Calculated properties

Crystal & Symmetry & Theory & Result \\
\hline
intermetallic Sr₇Pd₂Ag₂ & Imm2, No. 44 & r2SCAN & volume of the conventional unit cell (Z = 2) 766.0 Å³; volume per atom 34.82 Å³ \\
Ge₅Si₃C₂ & Cm, No. 8 & r2SCAN & unit-cell volume (20 atoms) 340.3 Å³ \\
intermetallic Hf₄PdGa & I422, No. 97 & vdW-DF3-opt2 & cell volume 230.2 Å³; number of atoms in the cell 12 \\
cinnabar cadmium telluride & - & r2SCAN & unit cell volume 188.7 Å³; number of formula units Z 3 \\
bismuth oxysulfide & Pnnm, No. 58 & r2SCAN & unit cell volume 180.6 Å³; number of atoms in the cell 10; volume per atom 18.06 Å³ \\
strontium beryllium hydride SrBeH₄ & I4₁/amd, No. 141 & r2SCAN & cell volume (24 atoms) 254.6 Å³ \\
lanthanum chromium silicide LaCrSi & Pnma, No. 62 & r2SCAN & unit cell volume 263.9 Å³; number of formula units Z 4 \\
Ca4Ni3Bi8 & P-4m2 & r2SCAN+rVV10 & unit cell volume (Z = 1) 394.6 Å³ \\
potassium niobium fluoride K₃NbF₈ & P6₃mc, No. 186 & r2SCAN & volume of the unit cell (24 atoms) 365.3 Å³ \\
intermetallic Ta₂FeAl₃ & P6₃/mmc, No. 194 & r2SCAN & volume of the conventional unit cell 178.2 Å³; number of formula units Z 2 \\
intermetallic Rh₃PtNi₂Al₆ & P4mm, No. 99 & PET-OMat-S (machine-learned potential) & volume of the unit cell 159.0 Å³; number of formula units Z 1; volume per atom 13.25 Å³ \\
intermetallic Pt₃Ga & I4/mcm, No. 140 & r2SCAN & unit-cell volume (Z = 4) 239.6 Å³ \\